We ran r2SCAN on the rubidium scandium oxide Rb5ScO4 (Pmmn) and found that its EFG tensor eigenvalue Vzz for Sc is 2.37 ×10²¹ V/m², its EFG asymmetry (Sc) is 0.31, its abs(CQ) for Sc is 12.6 MHz and its highest ν_NQR(Sc) is 2.67 MHz.